When C on P's site in CdIn4P4Se (space group R3m) (site 3a at 0 0 0.25, in the growth that favours it most) is calculated with r²SCAN+rVV10 with HSE06 band edges, the defect formation energy E^f for a mid-gap Fermi level is 2.18 eV. We ran r²SCAN with HSE06 band edges on a hydrogen interstitial (H(i)) in orthorhombic Si2(CN2)N2 (space group Aea2) (in the growth that favours it most) and found that its defect formation energy E^f for a mid-gap Fermi level is 1.68 eV. We ran r²SCAN+rVV10 with HSE06 band edges on Sm on Ag's site in AgIn2PSe2 (space group I-4m2) (in the growth that favours it most) (remark: further charges may be stable) and found that its defect formation energy E^f for a mid-gap Fermi level is 1.30 eV. We ran r²SCAN+rVV10 with HSE06 band edges on beryllium-site aluminum (Al(Be)) in orthorhombic Hg2BeTe3 (space group Cmc21) (in the growth that favours it most) and found that its defect formation energy E^f for a mid-gap Fermi level is 0.21 eV. When boron-site beryllium (Be(B)) in orthorhombic Bi3B5O12 (space group Pnma) (site 4c at 0.44 0.25 0.61, in the growth that favours it most) is calculated with r²SCAN+rVV10 with HSE06 band edges (remark: further charges may be stable), the defect formation energy E^f for a mid-gap Fermi level is -0.06 eV. We ran r²SCAN+rVV10 with HSE06 band edges on sulfur-site bismuth (Bi(S)) in tungstenite (tungsten(IV) sulfide) (space group P63/mmc) (in the growth that favours it most) and found that its defect formation energy E^f for a mid-gap Fermi level is 1.37 eV. When antisite sulfur on the aluminum sublattice (S(Al)) in monoclinic Ag2Al2TeS3 (space group C2) (in the growth that favours it most) is calculated with r²SCAN with HSE06 band edges, the defect formation energy E^f for a mid-gap Fermi level is 3.55 eV. When magnesium-site lithium (Li(Mg)) in monoclinic Cu2MgSiSe3S (space group Cm) (in the growth that favours it most) is calculated with r²SCAN with HSE06 band edges, the defect formation energy E^f for a mid-gap Fermi level is -0.27 eV. When O on As's site in SrZnAsF (space group P4/nmm) (in the growth that favours it most) is calculated with r²SCAN with HSE06 band edges (remark: further charges may be stable), the defect formation energy E^f for a mid-gap Fermi level is 1.70 eV. We ran r²SCAN with HSE06 band edges on yttrium-site zirconium (Zr(Y)) in cubic NaYRuH6 (space group F-43m) (in the growth that favours it most) and found that its defect formation energy E^f for a mid-gap Fermi level is 1.37 eV. We ran r²SCAN with HSE06 band edges on Ta on Zr's site in c-Zr3N4 (space group I-43d) (in equilibrium with the phases into which the crystal would decompose) and found that its defect formation energy E^f for a mid-gap Fermi level is 0.33 eV. When C on O's site in AlWO4 (space group C2/m) (site 4i at 0.39 0 0.22, in the growth that favours it most) is calculated with r²SCAN with HSE06 band edges (remark: further charges may be stable), the defect formation energy E^f for a mid-gap Fermi level is 3.15 eV. We ran r²SCAN+rVV10 with HSE06 band edges on interstitial H in In4As3P (space group P-43m) (in the growth that favours it most) and found that its defect formation energy E^f for a mid-gap Fermi level is 1.30 eV. When zinc-site aluminum (Al(Zn)) in cubic MgZn3Se4 (space group P-43m) (in the growth that favours it most) is calculated with r²SCAN with HSE06 band edges, the defect formation energy E^f for a mid-gap Fermi level is -0.41 eV. When P on S's site in Ba2TiS4 (space group P21/m) (site 2e at 0.63 0.25 0.95, in the growth that favours it most) is calculated with r²SCAN+rVV10 with HSE06 band edges, the defect formation energy E^f for a mid-gap Fermi level is 1.82 eV. When tellurium-site oxygen (O(Te)) in rock-salt barium monotelluride (in the growth that favours it most) is calculated with r²SCAN+rVV10 with HSE06 band edges, the defect formation energy E^f for a mid-gap Fermi level is 1.74 eV. When N on S's site in BiScS3 (space group P21/m) (site 2e at 0.52 0.25 0.36, in the growth that favours it most) is calculated with r²SCAN+rVV10 with HSE06 band edges, the defect formation energy E^f for a mid-gap Fermi level is 2.05 eV. When antimony-site tellurium (Te(Sb)) in orthorhombic Ba5Sb4 (space group Cmce) (site 8d at 0.2 0 0, in the growth that favours it most) is calculated with r²SCAN+rVV10 with HSE06 band edges, the defect formation energy E^f for a mid-gap Fermi level is 0.32 eV. When bismuth-site lead (Pb(Bi)) in monoclinic BiSb3Se6 (space group P21/m) (in the growth that favours it most) is calculated with r²SCAN+rVV10 with HSE06 band edges, the defect formation energy E^f for a mid-gap Fermi level is -0.25 eV. When Nd on the In site in tetragonal Ba$_{4}$In$_{2}$Te$_{2}$Se$_{5}$ (space group P4/mbm) (at the defect's most favorable μ limit) is calculated with r²SCAN+rVV10 with HSE06 band edges (remark: further charges may be stable), the defect formation energy E^f for a mid-gap Fermi level is 1.25 eV. When Li on Cd's site in CdZn4Te4S (space group Imm2) (in the growth that favours it most) is calculated with r²SCAN+rVV10 with HSE06 band edges, the defect formation energy E^f for a mid-gap Fermi level is -0.28 eV. When O vacancy in clinoenstatite (MgSiO3) (space group P21/c) (site 4e at 0.39 0.22 0.51, in the growth that favours it most) is calculated with r²SCAN with HSE06 band edges (remark: further charges may be stable), the defect formation energy E^f for a mid-gap Fermi level is 1.35 eV. We ran r²SCAN with HSE06 band edges on arsenic-site phosphorus (P(As)) in cubic TaRuAs (space group F-43m) (in the growth that favours it most) and found that its defect formation energy E^f for a mid-gap Fermi level is 0.78 eV. When fluorine-site sulfur (S(F)) in tilasite (CaMg(AsO4)F) (in the growth that favours it most) is calculated with r²SCAN with HSE06 band edges (remark: further charges may be stable), the defect formation energy E^f for a mid-gap Fermi level is 4.19 eV.